Computed values

When CsRbK$_{2}$O$_{4}$ (C2) is calculated with SCAN+rVV10, the formation energy is -1.25 eV per atom.
We ran r²SCAN on Ca$_{6}$SnO$_{8}$ (Fm$\bar{3}$m) and found that its formation energy relative to the convex hull is 14 meV/atom, its cohesive energy of the solid is 5.54 eV per atom, its mass density is 3.75 g/cm^3 and its formation energy with SOC is -2.976 eV per atom.
When HoCoGe (Pnma) is calculated with r²SCAN, the Ge a-axis RMS displacement at 298 K is 0.072 Å, the rms displacement of Ge along the b axis at 298 K is 0.067 Å and the u$_{rms}$ of Ge along c at 298 K is 0.078 Å.
When Ca2Au7Ge2 (C2/m) is calculated with r²SCAN, the Ge NQCC (absolute value) is 11.0 MHz and the highest Ge NQR frequency is 1.80 MHz.
When FePt4 (I4/m) is calculated with PBEsol, the majority-spin plasma energy is 2.5 eV, the Fermi-level DOS of majority-spin electrons is 0.58 per eV per atom, the EPC constant λ (majority spin) is 0.32, the majority-spin transport electron-phonon coupling constant is 0.36, the ω$_{p}$ for minority-spin electrons is 3.0 eV and the minority-spin density of states at the Fermi level is 0.78 per eV per atom.
We ran r²SCAN on Pb$_{3}$O(OH)$_{2}$I$_{2}$ (C2/m) and found that its first moment of the normalized lead partial phonon density of states is 74 cm⁻¹, its first moment of the normalized oxygen partial phonon density of states is 331 cm⁻¹, its first moment of the normalized hydrogen partial phonon density of states is 1556 cm⁻¹ and its first moment of the normalized iodine partial phonon density of states is 56 cm⁻¹.
When Sc$_{4}$Ru$_{3}$Ir (I4/mmm) is calculated with r²SCAN, the density of states at the Fermi level is 0.57 per eV per atom.
When Sr$_{2}$Bi$_{2}$O$_{7}$ (Imma) (+1% (010) biaxial strain) is calculated with r²SCAN, the E(ε) − E(0) is 1.855 meV/atom and the mean biaxial stress (tension positive) is 1.946 GPa.
When an oxygen vacancy adjacent to substitutional aluminum on the zinc site (V$_{O}$–Al$_{Zn}$) in InGaZnO$_{4}$ (P2/m) (modeled as an ordered alloy) is calculated with HSE06, the metastable (2+/3+) charge transition level above the VBM is 2.46 eV, the metastable (2+/3+) charge transition level below the CBM is 0.52 eV, the metastable (+/2+) charge transition level above the VBM is 2.16 eV and the metastable (+/2+) charge transition level below the CBM is 0.82 eV.
We ran r²SCAN on CaMn$_{2}$Co$_{5}$ (R3m) (remark: the magnetic order is undecided) and found that its largest site-resolved magnetic moment is 3.49 μB, its magnetization is 0.00 T, its absolute spin polarisation at the Fermi level is 0.00 % and its min(E$_{non}$-FM) − E$_{FM}$ is -1 meV per magnetic atom.
We ran HSE06+SOC on holes in ZnBeTe2 (Pmn21) and found that its maximum power factor divided by relaxation time at 300 K is 5.3 ×10¹⁰ W/(m K² s), its maximum power factor divided by relaxation time at 600 K is 17 ×10¹⁰ W/(m K² s) and its maximum power factor divided by relaxation time at 900 K is 30 ×10¹⁰ W/(m K² s).
We ran r²SCAN on K4Be3O5 (C2/c) and found that its K/μ is 1.90, its speed of sound (longitudinal) is 5.97 km s⁻¹, its transverse sound velocity is 3.32 km s⁻¹, its average acoustic velocity is 3.70 km s⁻¹, its characteristic Debye temperature Θ is 450 K and its lower limit of lattice thermal conductivity is 1.2 W/mK.
When Ti$_{3}$CSe$_{3}$ (P2$_{1}$/m) is calculated with r²SCAN, the Im ε$_{inter}$ at ħω = 3 eV is 9.9 and the Im ε$_{inter}$ at ħω = 5 eV is 9.9.
When V$_{2}$RuGe (F$\bar{4}$3m) is calculated with r²SCAN, the net magnetic moment μ is 0.48 μ_B/atom.
We ran PBEsol on substitutional gold on the silver site (Au$_{Ag}$) (site 3 of 4) in Ag$_{4}$Cu$_{5}$ (P3m1) (25% Au doping) and found that its DOS within ~0.4 eV of E$_{F}$ is 0.291 states/eV per atom.
We ran r2SCAN+rVV10 with HSE06 band edges on the cubic PbSe(100)/zinc-blende ZnTe(100) heterojunction, coincidence cell 2 (remark: this method missed its lab check) and found that its valence band step from ZnTe to PbSe is 0.00 eV and its conduction band step from ZnTe to PbSe is -1.73 eV.
We ran r2SCAN+rVV10 shifted to the HSE06 gap on C$_{7}$H$_{12}$O$_{2}$ (P2$_{1}$) and found that its refractive index n$_{b}$ at 589 nm is 1.54, its refractive index nearly perpendicular to (100) at a wavelength of 589 nm is 1.56 and its index of refraction at 589 nm for light polarized 4° from the c-axis is 1.63.
When Mn$_{3}$Al$_{5}$ (I4/mmm) is calculated with PBEsol+DMFT at 600 K with a fixed double counting, paramagnetic, the band gap of the paramagnetic state from DMFT is 0.0 eV, the DMFT instantaneous local magnetic moment is 2.883 μB and the long-time μ$_{loc}$ (DMFT) is 2.44 μB.
We ran MACE-MPA-0 (machine-learned potential) on Sr2Hf2ZrO8 (C2/m) and found that its cell volume per atom is 15.6 Å3/atom.
We ran r²SCAN on RbTaF$_{6}$ (R$\bar{3}$) and found that its E(VB) − E(VB−1) is 0.00 eV.
When Li$_{3}$Mg(CO$_{3}$)(PO$_{4}$) (P2$_{1}$) is calculated with r²SCAN, the E(VB) − E(VB−1) is 0.00 eV.
When La2Zn (C2/m) is calculated with r²SCAN, the formation energy is -0.18 eV per atom.
When Ca$_{3}$S$_{2}$Te (P$\bar{3}$m1) (-2.25% biaxial strain parallel to (0001), zero out-of-plane strain) is calculated with PET-OMat-S (machine-learned potential), the lowest Γ-point phonon frequency excluding acoustic modes (imaginary reported as negative) is 94.87 cm⁻¹.
We ran r²SCAN on Y$_{3}$Zn$_{4}$In$_{2}$ (C2/m) and found that its d ln M/d ln V is -9.62 and its bulk modulus is 69.3 GPa.